First-principles data

Calculations on the Re-Rh-Ni compound ReRh5Ni2 (I4/mmm) with PBEsol yield a volume of the conventional unit cell (Z = 2) of 208.0 Å³. Calculations on InB2AlSb4 (R3m) with GAM yield a volume of the conventional unit cell (hexagonal axes) of 618.2 Å³, a number of formula units Z of 3 and a volume per atom of 25.76 Å³. Calculations on AgAlSeS (Cc) with r2SCAN+rVV10 yield a conventional cell volume (16 atoms) of 360.3 Å³ and a volume per atom of 22.52 Å³. Calculations on Zn3CdAs4O14 (P1) with r2SCAN yield a volume of the unit cell of 270.8 Å³ and a number of atoms in the cell of 22. Calculations on CsLaSn2O6 (cesium lanthanum tin oxide) (I-42m) with PBEsol yield a conventional cell volume (Z = 2) of 277.7 Å³ and a volume per atom of 13.88 Å³. Calculations on InGa2As3 (indium gallium arsenide) (I-4m2) with GFN1-xTB (tight binding) yield a cell volume V (12 atoms) of 294.4 Å³. Calculations on FeO (iron oxide) (C2/m) with r2SCAN+U yield a cell volume V of 426.8 Å³ and a number of formula units Z of 20. Calculations on TaWO4 (tantalum tungsten oxide) (Cmmm) with r2SCAN yield a cell volume (12 atoms) of 136.4 Å³.